First-principles data

According to r²SCAN, CsHIF7 in P-1 has an energy above hull of 0.0 meV/atom, a cohesive energy of 3.06 eV/atom, a density of 3.94 g/cm³ and a formation energy with spin-orbit coupling of -2.011 eV/atom.

At the r²SCAN+U+rVV10 level, Na2AgMnBr5 in Cmc2_1, #36 shows an energy above hull of 62 meV/atom and a density of 4.27 g/cm³.

At the r²SCAN+U level, TlAg2CoF8 in P2/m shows an energy above hull of 34 meV/atom, a density of 5.81 g/cm³ and a formation energy with spin-orbit coupling of -1.764 eV/atom.

At the r²SCAN+rVV10 level, C18H16FNO in P2_1, #4 shows an energy above hull of 263 meV/atom, a cohesive energy of 5.06 eV/atom and a density of 1.39 g/cm³.

According to r²SCAN+rVV10, Al2Te5 in C2/m, #12 has an energy above hull of 0.0 meV/atom, a cohesive energy of 3.24 eV/atom, a density of 5.05 g/cm³ and a formation energy with spin-orbit coupling of -0.375 eV/atom.

At the r²SCAN+rVV10 level, In2Se5 in I4/m, #87 shows an energy above hull of 43 meV/atom, a cohesive energy of 3.12 eV/atom and a density of 5.49 g/cm³.

At the r²SCAN level, MgCd3(CO3)4 in R-3, #148 shows an energy above hull of 2 meV/atom, a cohesive energy of 5.16 eV/atom and a density of 4.59 g/cm³.

At the r²SCAN+rVV10 level, C13H14N2 in P-1, #2 shows an energy above hull of 135 meV/atom, a cohesive energy of 4.97 eV/atom and a density of 1.26 g/cm³.

According to r²SCAN+rVV10, Tl2YGaI6 in R3, #146 has an energy above hull of 77 meV/atom, a cohesive energy of 3.04 eV/atom, a density of 5.20 g/cm³ and a formation energy with spin-orbit coupling of -0.914 eV/atom.

According to r²SCAN+rVV10, Na3PuI6 in C2, #5 has an energy above hull of 9 meV/atom, a cohesive energy of 3.02 eV/atom, a density of 4.68 g/cm³ and a formation energy with spin-orbit coupling of -1.413 eV/atom.

According to r²SCAN, pyrochlore Eu2Hf2O7 has an energy above hull of 0.0 meV/atom, a cohesive energy of 6.92 eV/atom, a density of 8.70 g/cm³ and a formation energy with spin-orbit coupling of -3.568 eV/atom.

At the r²SCAN level, MgInGaO4 in Imma shows an energy above hull of 41 meV/atom, a cohesive energy of 4.86 eV/atom and a density of 5.74 g/cm³.

According to r²SCAN+rVV10, C7H7N3O2S in P-1, #2 has an energy above hull of 325 meV/atom, a cohesive energy of 4.78 eV/atom and a density of 1.61 g/cm³.

At the r²SCAN+rVV10 level, C14H17ClN2OS2 in P-1, #2 shows an energy above hull of 186 meV/atom, a cohesive energy of 4.66 eV/atom and a density of 1.51 g/cm³.

At the r²SCAN level, Ag2MgO4 in I41/a shows an energy above hull of 88 meV/atom, a cohesive energy of 3.54 eV/atom and a density of 6.33 g/cm³.

At the r²SCAN level, Ag2MnGeS4 in I-42m, #121 shows an energy above hull of 22 meV/atom, a cohesive energy of 3.58 eV/atom and a density of 4.43 g/cm³.

According to r²SCAN, GdAcV2O8 in I-4m2, #119 has an energy above hull of 29 meV/atom, a cohesive energy of 6.54 eV/atom, a density of 5.65 g/cm³ and a formation energy with spin-orbit coupling of -3.241 eV/atom.

According to r²SCAN+rVV10, Ga2TeSe2 in Cc, #9 has an energy above hull of 29 meV/atom, a cohesive energy of 3.36 eV/atom, a density of 5.23 g/cm³ and a formation energy with spin-orbit coupling of -0.567 eV/atom.

At the r²SCAN level, Sr3CaPa2N6 in C2/m, #12 shows an energy above hull of 29 meV/atom, a cohesive energy of 5.59 eV/atom, a density of 6.99 g/cm³ and a formation energy with spin-orbit coupling of -1.528 eV/atom.

According to r²SCAN+rVV10, KLiHfCl6 in P-31c, #163 has an energy above hull of 18 meV/atom, a cohesive energy of 4.13 eV/atom, a density of 2.97 g/cm³ and a formation energy with spin-orbit coupling of -2.233 eV/atom.

At the r²SCAN level, Li4TlSbO6 in C2/m, #12 shows an energy above hull of 20 meV/atom, a cohesive energy of 4.09 eV/atom, a density of 6.12 g/cm³ and a formation energy with spin-orbit coupling of -1.743 eV/atom.

At the r²SCAN+rVV10 level, Tl8I4Br3F in C2/m, #12 shows an energy above hull of 60 meV/atom, a cohesive energy of 2.77 eV/atom, a density of 6.80 g/cm³ and a formation energy with spin-orbit coupling of -0.813 eV/atom.

At the r²SCAN level, La3PdO6 in R-3 shows an energy above hull of 93 meV/atom, a cohesive energy of 6.15 eV/atom and a density of 6.63 g/cm³.

At the r²SCAN+rVV10 level, K2LiZnBr5 in Cmc2_1, #36 shows an energy above hull of 23 meV/atom, a cohesive energy of 3.00 eV/atom and a density of 3.57 g/cm³.

According to r²SCAN+rVV10, Cu2CdGeTe4 in I-42m has an energy above hull of 13 meV/atom, a cohesive energy of 3.16 eV/atom, a density of 6.06 g/cm³ and a formation energy with spin-orbit coupling of -0.193 eV/atom. When Cu2CdGeTe4 (I-42m) is measured, the density is 6.05 g/cm³ (tetragonal).

According to r²SCAN+rVV10, K2ScGaBr6 in R-3 has an energy above hull of 65 meV/atom, a cohesive energy of 3.46 eV/atom and a density of 3.42 g/cm³.

According to r²SCAN+rVV10, CsNaVSe3 in Cmcm, #63 has an energy above hull of 37 meV/atom, a cohesive energy of 3.67 eV/atom and a density of 4.23 g/cm³.

According to r²SCAN+rVV10, Ca3Ag2Br8 in C2/m, #12 has an energy above hull of 22 meV/atom, a cohesive energy of 3.61 eV/atom and a density of 4.09 g/cm³.

According to r²SCAN, TlSc(SeO4)2 in C2/m, #12 has an energy above hull of 0.0 meV/atom, a cohesive energy of 4.28 eV/atom, a density of 4.43 g/cm³ and a formation energy with spin-orbit coupling of -1.436 eV/atom.

At the r²SCAN level, K3LiRhO4 in C2/c, #15 shows an energy above hull of 0.0 meV/atom, a cohesive energy of 3.78 eV/atom and a density of 3.34 g/cm³.

At the r²SCAN level, AlRhO3 in P6_3/mmc, #194 shows an energy above hull of 39 meV/atom, a cohesive energy of 5.59 eV/atom and a density of 5.98 g/cm³.

According to r²SCAN+U, BiMgCoO5 in P2_1/c, #14 has an energy above hull of 121 meV/atom, a density of 5.84 g/cm³ and a formation energy with spin-orbit coupling of -1.436 eV/atom.